First-principles data

CuPN2 (I-42d), O on N's site
functional: r²SCAN with HSE06 band edges
charge-state transition level (+/-) referenced to the VBM: 2.12 eV
charge-state transition level (+/-) under the CBM: 1.17 eV

sodium silver fluoride (Na4AgF5) (#71), fluorine vacancy (V_F), site 4j at 0.5 0 0.11
functional: r²SCAN with HSE06 band edges
remark: further charges may be stable
charge-state transition level (+/0) referenced to the VBM: 2.23 eV
charge-state transition level (+/0) under the CBM: 1.45 eV
charge-state transition level (0/-) referenced to the VBM: 2.70 eV
charge-state transition level (0/-) under the CBM: 0.98 eV